Computed values

At the LDA (VWN) level, Sr2Au2ZnSi5 (Amm2) shows a density of states within about 0.2 eV of the Fermi level of 0.372 states/eV per atom. According to r2SCAN+rVV10, CoNiCuSn2 (P3m1) ((11-20) in-plane biaxial strain of +2%) has a density of states within about 0.2 eV of the Fermi level of 0.554 states/eV per atom, an energy relative to the unstrained cell of 8.528 meV/atom and a mean in-plane stress, positive in tension of 4.254 GPa. At the HSE06 level, Sc2TiGaC (P4/mmm) shows a density of states within about 0.2 eV of the Fermi level of 0.344 states/eV per atom, a shear modulus (Hill average) of 105.5 GPa, a Young's modulus (Hill average) of 247.4 GPa, an elastic constant C11 of 283.3 GPa, an elastic constant C12 of 29.85 GPa and an elastic constant C13 of 49.30 GPa. At the LDA level, PtCu3Ag2 (P-3m1) shows a density of states within about 0.2 eV of the Fermi level of 0.323 states/eV per atom. At the LDA level, Y3InO (Pm-3m) shows a density of states within about 0.2 eV of the Fermi level of 0.510 states/eV per atom. At the r2SCAN+SOC level, the (10-10) surface of W5Mo3 (R32) (6.1 Å film) shows a density of states within about 0.2 eV of the Fermi level of 0.924 states/eV per atom. According to r²SCAN, Cu2Al3 (P-3m1) (strained +1.2% in shear between [11-20] and [0001]) has a density of states within about 0.2 eV of the Fermi level of 0.210 states/eV per atom, an energy relative to the unstrained cell of 0.466 meV/atom and a shear stress of 0.818 GPa. According to BEEF-vdW, BaZn2Sb2 (P4/nmm) (remark: doubtful) has a density of states within about 0.2 eV of the Fermi level of 0.354 states/eV per atom.